crystal; space group; theory; result
Ba7Au4Zn; Cm, monoclinic; r²SCAN; "unscreened plasma frequency 1.86 eV; rms electron group velocity at EF 2.92 ×10⁵ m/s; bulk resistivity × electron mean free path 44.1 ×10⁻¹⁶ Ω m²; ħω_p,min 1.74 eV; maximum plasma frequency 2.03 eV; ρλ along the most favorable axis 36.3 ×10⁻¹⁶ Ω m²"
VW2Mo2; C2/m, monoclinic; r²SCAN; "unscreened plasma frequency 6.84 eV; rms electron group velocity at EF 7.99 ×10⁵ m/s; bulk resistivity × electron mean free path 8.79 ×10⁻¹⁶ Ω m²; ħω_p,min 6.47 eV; maximum plasma frequency 7.33 eV; ρλ along the most favorable axis 7.79 ×10⁻¹⁶ Ω m²"
Sc2MnZn3; P6_3/mmc, hexagonal; r²SCAN; "unscreened plasma frequency 3.97 eV; rms electron group velocity at EF 3.85 ×10⁵ m/s; bulk resistivity × electron mean free path 12.9 ×10⁻¹⁶ Ω m²; ħω_p,min 3.09 eV; maximum plasma frequency 4.34 eV; ρλ along the most favorable axis 10.9 ×10⁻¹⁶ Ω m²"
Ni2Rh; P2_1/m, monoclinic; r²SCAN; "unscreened plasma frequency 5.56 eV; rms electron group velocity at EF 3.84 ×10⁵ m/s; bulk resistivity × electron mean free path 7.02 ×10⁻¹⁶ Ω m²; ħω_p,min 5.04 eV; maximum plasma frequency 6.35 eV; ρλ along the most favorable axis 5.49 ×10⁻¹⁶ Ω m²"
TiPdB; Cmcm, orthorhombic; r²SCAN; "unscreened plasma frequency 4.91 eV; rms electron group velocity at EF 5.01 ×10⁵ m/s; bulk resistivity × electron mean free path 11.5 ×10⁻¹⁶ Ω m²; ħω_p,min 2.12 eV; maximum plasma frequency 5.92 eV; ρλ along the most favorable axis 7.78 ×10⁻¹⁶ Ω m²"
CaAgZn3; I4mm; r²SCAN; "unscreened plasma frequency 6.80 eV; rms electron group velocity at EF 8.51 ×10⁵ m/s; bulk resistivity × electron mean free path 9.65 ×10⁻¹⁶ Ω m²; ħω_p,min 6.00 eV; maximum plasma frequency 7.17 eV; ρλ along the most favorable axis 8.56 ×10⁻¹⁶ Ω m²"
Pd7SbAs2; I4/mmm, tetragonal; r²SCAN; "unscreened plasma frequency 4.34 eV; rms electron group velocity at EF 4.90 ×10⁵ m/s; bulk resistivity × electron mean free path 13.5 ×10⁻¹⁶ Ω m²; ħω_p,min 2.21 eV; maximum plasma frequency 5.08 eV; ρλ along the most favorable axis 9.85 ×10⁻¹⁶ Ω m²"
Cu4ZnSn; F-43m, cubic; r²SCAN; "unscreened plasma frequency 5.75 eV; rms electron group velocity at EF 9.15 ×10⁵ m/s; bulk resistivity × electron mean free path 14.5 ×10⁻¹⁶ Ω m²"
WFeP; P2_1/m, monoclinic; r²SCAN; "unscreened plasma frequency 1.79 eV; rms electron group velocity at EF 1.50 ×10⁵ m/s; bulk resistivity × electron mean free path 25.1 ×10⁻¹⁶ Ω m²; ħω_p,min 1.51 eV; maximum plasma frequency 2.11 eV; ρλ along the most favorable axis 19.4 ×10⁻¹⁶ Ω m²"
ZrTa6Sn6; P6/mmm, hexagonal; r²SCAN; "unscreened plasma frequency 2.78 eV; rms electron group velocity at EF 3.84 ×10⁵ m/s; bulk resistivity × electron mean free path 26.9 ×10⁻¹⁶ Ω m²; ħω_p,min 2.43 eV; maximum plasma frequency 2.94 eV; ρλ along the most favorable axis 24.3 ×10⁻¹⁶ Ω m²"
Rh3Te4; C2/m; r²SCAN; "unscreened plasma frequency 3.53 eV; rms electron group velocity at EF 5.08 ×10⁵ m/s; bulk resistivity × electron mean free path 21.6 ×10⁻¹⁶ Ω m²; ħω_p,min 3.02 eV; maximum plasma frequency 3.87 eV; ρλ along the most favorable axis 18.1 ×10⁻¹⁶ Ω m²"
VFe5Al4; P4/mmm, tetragonal; r²SCAN; "unscreened plasma frequency 2.20 eV; rms electron group velocity at EF 2.77 ×10⁵ m/s; bulk resistivity × electron mean free path 30.5 ×10⁻¹⁶ Ω m²; ħω_p,min 1.76 eV; maximum plasma frequency 2.39 eV; ρλ along the most favorable axis 25.3 ×10⁻¹⁶ Ω m²"